Simulation summary

r²SCAN+rVV10 gives C<sub>11</sub>H<sub>17</sub>NO<sub>6</sub> (space group P2<sub>1</sub>) a C–H nearest-neighbor distance of 1.09 Å, a C–O nearest-neighbor distance of 1.21 Å and a C–N nearest-neighbor distance of 1.36 Å.

r2SCAN gives Ca2Au3In (space group Imm2) an Au–In nearest-neighbor distance of 2.68 Å, a shortest Au–Au distance of 2.69 Å and a Ca–Au nearest-neighbor distance of 3.02 Å.

r2SCAN gives RePO<sub>5</sub> (space group C2/c) a P–O nearest-neighbor distance of 1.50 Å and a Re–O nearest-neighbor distance of 1.83 Å.

r²SCAN+rVV10 gives Rb<sub>3</sub>MnS<sub>3</sub> (space group P2<sub>1</sub>/c) a Mn–S nearest-neighbor distance of 2.25 Å and a Rb–S nearest-neighbor distance of 3.27 Å.

r²SCAN+U predicts that Mn<sub>3</sub>Cr<sub>2</sub>V(PO<sub>4</sub>)<sub>6</sub> (space group P1) has a P–O nearest-neighbor distance of 1.49 Å, a V–O nearest-neighbor distance of 1.82 Å, a Mn–O nearest-neighbor distance of 1.86 Å and a Cr–O nearest-neighbor distance of 1.97 Å.

r2SCAN gives Li<sub>3</sub>Sc<sub>2</sub>AlS<sub>6</sub> (space group C2/m) an Al–S nearest-neighbor distance of 2.44 Å, a Sc–S nearest-neighbor distance of 2.57 Å and a Li–S nearest-neighbor distance of 2.59 Å.

r²SCAN+rVV10 gives C14H10ClN3Pt (space group C2/c) a C–H nearest-neighbor distance of 1.08 Å, a C–N nearest-neighbor distance of 1.34 Å, a Pt–N nearest-neighbor distance of 1.88 Å and a Pt–Cl nearest-neighbor distance of 2.34 Å.

r2SCAN predicts that La<sub>2</sub>NiCu<sub>3</sub>Si<sub>4</sub> (space group P-4m2) has a Cu–Si nearest-neighbor distance of 2.38 Å, a Ni–Si nearest-neighbor distance of 2.38 Å and a La–Si nearest-neighbor distance of 3.17 Å.

r2SCAN gives Ca<sub>2</sub>MgAu<sub>3</sub>Ga<sub>4</sub> (space group P-4m2) an Au–Ga nearest-neighbor distance of 2.52 Å, a Mg–Ga nearest-neighbor distance of 2.70 Å and a Ca–Au nearest-neighbor distance of 3.22 Å.

r²SCAN+U gives Fr<sub>3</sub>Mn<sub>2</sub>O<sub>8</sub> (space group R-3m) a Mn–O nearest-neighbor distance of 1.61 Å and a Fr–O nearest-neighbor distance of 3.15 Å.

r2SCAN predicts that Ca2Na3S6U (space group C2/m, #12) has a U–S nearest-neighbor distance of 2.63 Å, a Ca–S nearest-neighbor distance of 2.82 Å and a Na–S nearest-neighbor distance of 2.87 Å.

r2SCAN predicts that YCo<sub>3</sub>P<sub>2</sub> (space group C2/m) has a Co–P nearest-neighbor distance of 2.14 Å and an Y–P nearest-neighbor distance of 2.80 Å.